DFT-r2SCAN gives Cs₂RbTcO₄ (space group I4̄2m, No. 121) a unit-cell volume (Z = 2) of 379.2 Å³. DFT-r2SCAN predicts that LaBi₃Ge₃Se₉S₃ (space group R3c, No. 161) has a unit-cell volume (hexagonal axes, 114 atoms) of 3388 Å³.